DFT results

Compound, Symmetry, Case, Method, Remark, Result, measured
"glassy Se-Te-As (39 at.% Te and 13 at.% As, balance Se)", -, -, r2SCAN+rVV10, a learned potential made the glass, vibrational entropy at 300 K 5.63 k_B per atom; vibrational zero-point energy 21.1 meV atom⁻¹, -
Ir2PtNi, P4/mmm, -, PBEsol+DMFT, -, γel 12.576 mJ/(mol K²), -
Ni4SiGe, Imma, -, PBEsol+DMFT, -, γel 3.210 mJ/(mol K²), -
PdSn3 with 12 of 24 Sn atoms replaced by Pb, -, -, r2SCAN meta-GGA, -, volume change on formation from the elements -4.21 %; formation energy relative to the pure elements -0.257 eV/atom; signed distance to the convex hull of competing phases (negative if stable) 0.044 eV/atom, -
TiTaMn2, Fm-3m, -, r2SCAN meta-GGA, -, energy above the convex hull 4 meV atom⁻¹; cohesive energy (E_coh) 4.90 eV per atom; Fermi-level density of states 0.51 per eV per atom; unrenormalized Sommerfeld coefficient γ0 4.76 mJ/(mol K²); crystal density 10.32 g/cm^3; formation enthalpy with spin-orbit coupling -0.133 eV per atom, -
ScTe2, C2/m, -, r2SCAN+rVV10, -, energy above the convex hull 80 meV atom⁻¹; cohesive energy (E_coh) 4.20 eV per atom; Fermi-level density of states 0.15 per eV per atom; unrenormalized Sommerfeld coefficient γ0 1.02 mJ/(mol K²); crystal density 6.28 g/cm^3; formation enthalpy with spin-orbit coupling -1.117 eV per atom, -
Sr2LaRhO6, P2_1/c, -, r2SCAN meta-GGA, -, energy above the convex hull 47 meV atom⁻¹; cohesive energy (E_coh) 5.45 eV per atom; Fermi-level density of states 0.34 per eV per atom; unrenormalized Sommerfeld coefficient γ0 8.1 mJ/(mol K²); crystal density 5.83 g/cm^3, -
Ba7Fe(BO3)6, R-3, -, r2SCAN+U, -, phonon entropy at 50 K 83 J/(mol K); phonon entropy at 100 K 243 J/(mol K); phonon entropy at 200 K 515 J/(mol K); phonon entropy at 298 K 723 J/(mol K); phonon entropy at 600 K 1171 J/(mol K); phonon entropy at 1000 K 1546 J/(mol K), -
BaAu4Ga2Al, R-3m, -, r2SCAN meta-GGA, -, energy above the convex hull 106 meV atom⁻¹; cohesive energy (E_coh) 3.57 eV per atom; Fermi-level density of states 0.28 per eV per atom; unrenormalized Sommerfeld coefficient γ0 5.36 mJ/(mol K²); crystal density 10.69 g/cm^3; formation enthalpy with spin-orbit coupling -0.459 eV per atom, -
Nb2C, Pnnm, -, PBEsol+DMFT, -, γel 3.453 mJ/(mol K²), Nb2C (orthorhombic): Sommerfeld coefficient 0.84 mJ/(mol K²) (low-temperature specific heat)
LaCoP, I4_1md, -, r2SCAN meta-GGA, -, energy above the convex hull 195 meV atom⁻¹; cohesive energy (E_coh) 5.03 eV per atom; Fermi-level density of states 0.23 per eV per atom; unrenormalized Sommerfeld coefficient γ0 1.62 mJ/(mol K²); crystal density 6.45 g/cm^3, -
Ca2CuGa7, P4mm, -, r2SCAN meta-GGA, -, energy above the convex hull 0.0 meV atom⁻¹; cohesive energy (E_coh) 3.23 eV per atom; Fermi-level density of states 0.20 per eV per atom; unrenormalized Sommerfeld coefficient γ0 4.7 mJ/(mol K²); crystal density 5.55 g/cm^3, -
"glassy B0.389C0.284N0.326:H (5 at.% H, 2.925 g/cc)", -, -, r2SCAN+rVV10, a learned potential made the glass; the glass is under strong stress, vibrational entropy at 300 K 0.611 k_B per atom; vibrational zero-point energy 161 meV atom⁻¹, -
MgTi3N4, Cmmm, -, r2SCAN meta-GGA, -, energy above the convex hull 0.0 meV atom⁻¹; cohesive energy (E_coh) 6.13 eV per atom; Fermi-level density of states 0.31 per eV per atom; unrenormalized Sommerfeld coefficient γ0 5.84 mJ/(mol K²); crystal density 4.87 g/cm^3, -
Rh4Sn3As, Pm, -, r2SCAN meta-GGA, -, energy above the convex hull 33 meV atom⁻¹; cohesive energy (E_coh) 4.80 eV per atom; Fermi-level density of states 0.48 per eV per atom; unrenormalized Sommerfeld coefficient γ0 9.04 mJ/(mol K²); crystal density 9.81 g/cm^3; formation enthalpy with spin-orbit coupling -0.497 eV per atom, -
"glassy Se-Ge-S (20 at.% Ge and 9 at.% S, balance Se)", -, -, r2SCAN+rVV10, a learned potential made the glass, vibrational entropy at 300 K 4.86 k_B per atom; vibrational zero-point energy 29.1 meV atom⁻¹, -
VP2, P6/mmm, -, PBEsol+DMFT, -, γel 9.474 mJ/(mol K²), -
TaCo3, P6_3/mmc, -, PBEsol+DMFT, -, γel 10.560 mJ/(mol K²), -
SrRuIrGa2, I-4m2, -, PBEsol+DMFT, -, γel 8.790 mJ/(mol K²), -
GdAuGe, P63mc, -, r2SCAN meta-GGA, -, energy above the convex hull 0.0 meV atom⁻¹; cohesive energy (E_coh) 4.66 eV per atom; Fermi-level density of states 0.13 per eV per atom; unrenormalized Sommerfeld coefficient γ0 0.96 mJ/(mol K²); crystal density 11.04 g/cm^3; formation enthalpy with spin-orbit coupling -0.905 eV per atom, -
Ni3AgSn2Sb, Cm, +1.5% isotropic strain within the (100) plane, PBEsol+DMFT, -, γel 8.883 mJ/(mol K²), -
La4MnCl5, C2/m, -, r2SCAN+rVV10, -, energy above the convex hull 87 meV atom⁻¹; cohesive energy (E_coh) 4.55 eV per atom; Fermi-level density of states 0.16 per eV per atom; unrenormalized Sommerfeld coefficient γ0 3.7 mJ/(mol K²); crystal density 5.01 g/cm^3, -
Y6Ir2Te3Se, C2/m, -, r2SCAN+rVV10, -, energy above the convex hull 21 meV atom⁻¹; cohesive energy (E_coh) 5.73 eV per atom; Fermi-level density of states 0.33 per eV per atom; unrenormalized Sommerfeld coefficient γ0 9.2 mJ/(mol K²); crystal density 7.16 g/cm^3; formation enthalpy with spin-orbit coupling -1.431 eV per atom, -
Eu2FeVO6, P2_1/c, -, r2SCAN+U, -, Fermi-level density of states 0.97 per eV per atom; unrenormalized Sommerfeld coefficient γ0 22.8 mJ/(mol K²); crystal density 7.29 g/cm^3, -
SrPd4Cu2Ga, R-3m, -, r2SCAN meta-GGA, -, energy above the convex hull 105 meV atom⁻¹; cohesive energy (E_coh) 4.00 eV per atom; Fermi-level density of states 0.26 per eV per atom; unrenormalized Sommerfeld coefficient γ0 4.80 mJ/(mol K²); crystal density 8.59 g/cm^3, -
V6MnCo, P4/mmm, -, r2SCAN meta-GGA, -, energy above the convex hull 51 meV atom⁻¹; cohesive energy (E_coh) 4.58 eV per atom; Fermi-level density of states 0.58 per eV per atom; unrenormalized Sommerfeld coefficient γ0 10.88 mJ/(mol K²); crystal density 6.97 g/cm^3, -
PdIn2, Fm-3m, -, DFT (PBEsol), -, average linear thermal expansion coefficient at 300 K 13.55 ppm/°C; Grüneisen parameter at 300 K 1.961; Cp(300 K) 75.33 J/(mol K); standard entropy at 298.15 K 127.26 J/(mol K), -
BaSrIrGa, R3m, -, r2SCAN+rVV10, -, energy above the convex hull 4 meV atom⁻¹; cohesive energy (E_coh) 4.15 eV per atom; Fermi-level density of states 0.57 per eV per atom; unrenormalized Sommerfeld coefficient γ0 5.36 mJ/(mol K²); crystal density 5.89 g/cm^3; formation enthalpy with spin-orbit coupling -0.437 eV per atom, -
TaNbCN, P2_1/m, -, PBEsol+DMFT, -, γel 2.380 mJ/(mol K²), -
HfNbRu2, Pmma, -, r2SCAN meta-GGA, -, energy above the convex hull 52 meV atom⁻¹; cohesive energy (E_coh) 6.88 eV per atom; Fermi-level density of states 0.71 per eV per atom; unrenormalized Sommerfeld coefficient γ0 6.72 mJ/(mol K²); crystal density 12.06 g/cm^3; formation enthalpy with spin-orbit coupling -0.540 eV per atom, -
Sc6PSe2S3, C2/m, -, r2SCAN meta-GGA, -, energy above the convex hull 27 meV atom⁻¹; cohesive energy (E_coh) 5.43 eV per atom; Fermi-level density of states 0.39 per eV per atom; unrenormalized Sommerfeld coefficient γ0 10.9 mJ/(mol K²); crystal density 4.09 g/cm^3, -
NbTeS4, C2/m, -, PBEsol+DMFT, -, γel 11.364 mJ/(mol K²), -